At the r2SCAN level, the (01$\bar{1}$2) face of trigonal Be$_4$Ge$_4$Hf$_3$Ta (P$\bar{3}$m1) shows a γ$_{surf}$ of 1.64 J/m2.
At the r2SCAN+rVV10 level, the (101) surface of Mg3Se2S (Cc) shows a γ$_{surf}$ of 0.68 J/m2.